Calculated properties

Q: What does r²SCAN+U+rVV10 give for K3Tl3MnBr8 (R-3m)?
A: The average volume per atom is 36.6 Å³/atom.